DFT results

1. perovskite GdNiO$_3$ (121) surface (#62): r2SCAN adsorption energy of OH by r2SCAN -0.79 eV, adsorption energy of OOH by r2SCAN 2.52 eV, adsorption energy of OH less that of OOH by r2SCAN -3.312 eV